| compound | symmetry | case | method | remark | result |
|---|---|---|---|---|---|
| tetragonal Ni14AlSb | No. 123 | - | DFT-r2SCAN | - | N(EF) 1.12 per eV per atom |
| tetragonal Ti3RuC | No. 123 | - | DFT-r2SCAN | - | compression modulus 206 GPa |
| Li2Sc2Au2InAl | P-4m2 | - | DFT-r2SCAN | - | electric field gradient Vzz at Li 0.022 ×10²¹ V/m²; quadrupole asymmetry parameter for lithium 0.66; size of the Li NMR quadrupolar coupling CQ 0.021 MHz; max. NQR freq. (Li) 0.011 MHz; electric field gradient Vzz at In 0.25 ×10²¹ V/m²; quadrupole asymmetry parameter for indium 0.00 |
| trigonal PtIrNi2Si2 | No. 156 | - | DFT-r2SCAN | - | mean atomic volume 13.2 A^3/atom |
| monoclinic C23H12OS2 | No. 5 | - | r²SCAN+SOC | - | spin splitting of the valence band 0.00 meV; conduction band spin-splitting energy 0.00 meV |
| L21 MgNi2Sn | - | - | DFT-r2SCAN | - | electronic density of states N(EF) with SO coupling 0.48 per eV per atom |
| RbLaCdS3 | Cmcm | - | r²SCAN+rVV10 | - | average Bader volume of Rb 28.8 Å^3; average Bader volume of La 21.1 Å^3; average Bader volume of Cd 19.3 Å^3; average Bader volume of S 34.7 Å^3 |
| monoclinic Ag2Al2Te3S | No. 5 | at a temperature of 300 K | r²SCAN+rVV10 | - | median heat-carrier MFP 22 nm; median velocity of the phonons responsible for heat conduction 1.5 km/s; median relaxation time of heat-carrying phonons 15 ps |
| monoclinic CoV2S6 | No. 12 | fixed MnV2S6 cell | rVV10 | - | ⟨dNN⟩ 2.274 Å; average nearest-neighbor distance at the 6-coordinate Co site 2.313 Å |
| rhombohedral CaSnO3 (calcium tin oxide) | No. 148 | Ca_Sn defect | r²SCAN with HSE06 band edges | further charges may be stable | luminescence band width at 300 K for capture of an electron by the defect with charge -1 0.68 eV |
| orthorhombic BaHgS2 | No. 26 | - | DFT-HSE06 | - | calculated lowest direct bandgap 2.03 eV |
| monoclinic K3Pr(PO4)2 | No. 11 | - | DFT-r2SCAN | - | 2p-projected electron count per O site in the occupied bands 5.1; VBM-referenced center of mass of the occupied O 2p partial DOS -2.42 eV |
| tetragonal Ca2Pd3AgAs4 | No. 115 | - | DFT-r2SCAN | - | 4p-projected electron count per As site in the occupied bands 3.9; arsenic 4p band centre (filled states only, Fermi level at zero) -3.59 eV |
| Ba3La8AuF32 | P1 | - | PBE0 | - | calculated E_gap 3.65 eV |
| monoclinic NbCrP3 | No. 12 | - | r²SCAN+rVV10 | - | magnetization M 0.00 Bohr magnetons per atom |
| cubic Y2Fe2O7 | No. 227 | - | r²SCAN+U | metallic, and in good metals electrons carry most of the heat | B/G ratio 2.64; longitudinal speed of sound 7.29 km/s; transverse wave speed cT 3.66 km/s; mean sound speed 4.10 km/s; characteristic Debye temperature Θ 542 K; lower limit of lattice thermal conductivity 1.6 W/m·K |
| monoclinic K2SrCd2O4 | No. 12 | - | AFQMC on cohesion (with the RPA's size correction) | - | AFQMC cohesive energy 3.51 eV atom⁻¹; relative correlation contribution to the cohesive energy 47.4 % |
| MoN | P63/mmc | (10-10) surface, ending in N over 2 Mo | DFT-r2SCAN | - | surface energy γ 2.22 J/m² |
| PbSiF6 | R-3m | - | DFT-r2SCAN | - | calculated lowest direct bandgap 6.95 eV; calculated SOC-corrected band gap 5.86 eV |
| reedmergnerite (NaSi3BO8) | - | at a temperature of 300 K | DFT-r2SCAN | - | cubic anharmonic force as a percentage of the harmonic force at classical thermal displacements 13; four-phonon percentage of the total scattering rate of heat-carrying phonons 15; percentage contribution of tunneling to thermal conductivity 16 |
| triclinic FeNi3Pt | No. 2 | - | DFT-r2SCAN | - | single-crystal elastic constant C44 88.9 GPa; single-crystal elastic constant C55 91.5 GPa; single-crystal elastic constant C66 76.7 GPa; single-crystal elastic constant C14 6.6 GPa; single-crystal elastic constant C15 -0.2 GPa; single-crystal elastic constant C16 30.8 GPa |
| FePd2Pt5 | I4/mmm | - | DFT-r2SCAN | metallic, and in good metals electrons carry most of the heat | B/G ratio 3.00; longitudinal speed of sound 4.39 km/s; transverse wave speed cT 2.11 km/s; mean sound speed 2.37 km/s; characteristic Debye temperature Θ 287 K; lower limit of lattice thermal conductivity 0.79 W/m·K |
| orthorhombic CsLi2P | No. 59 | - | r²SCAN+rVV10 | - | minimum Li–P interatomic distance 2.52 Å; minimum Cs–Li interatomic distance 3.45 Å |
| tetragonal SrCu2(BO3)2 (strontium copper borate) | No. 121 | - | DFT-r2SCAN | - | rms atomic displacement of strontium per Cartesian direction at 298 K 0.094 Å; rms atomic displacement of copper per Cartesian direction at 298 K 0.106 Å; rms atomic displacement of boron per Cartesian direction at 298 K 0.095 Å; rms atomic displacement of oxygen per Cartesian direction at 298 K 0.120 Å |